Computed values

| Crystal | Space group | Method | Result |
|---|---|---|---|
| monoclinic Br$_{7}$Cs$_{4}$Ga | C2 | r²SCAN+rVV10 | band centre from the valence band top (filled shells, Br 4p) -1.37 eV |
| RbSnSeS2 | P-1 | r²SCAN+rVV10 | band centre from the valence band top (filled shells, Se 4p) -2.42 eV; electrons per atom (filled shells, S 3p) 4.8; band centre from the valence band top (filled shells, S 3p) -1.98 eV |
| NaCuHfSe2S | Cmcm | DFT (r2SCAN) | band centre from the valence band top (filled shells, S 3p) -3.93 eV |
| orthorhombic Ba$_{2}$S$_{5}$ZnZr | Cmc2$_{1}$ | r²SCAN+rVV10 | band centre from the valence band top (filled shells, S 3p) -1.90 eV |
| monoclinic Cr$_{3}$S$_{5}$Tl | C2/m | DFT (r2SCAN) | band centre from the valence band top (filled shells, S 3p) -3.31 eV |
| orthorhombic PaPtRbSe$_{3}$ | Cmcm | r²SCAN+rVV10 | band centre from the valence band top (filled shells, Pa 5f) -1.70 eV; electrons per atom (filled shells, Se 4p) 4.4; band centre from the valence band top (filled shells, Se 4p) -3.54 eV |
| monoclinic BaBr$_{5}$TlZn | C2/c | r²SCAN+rVV10 | band centre from the valence band top (filled shells, Zn 3d) -5.43 eV; electrons per atom (filled shells, Br 4p) 5.6; band centre from the valence band top (filled shells, Br 4p) -1.17 eV |
| Fr2AgInBr6 | Fm-3m | r²SCAN+rVV10 | band centre from the valence band top (filled shells, Br 4p) -1.79 eV |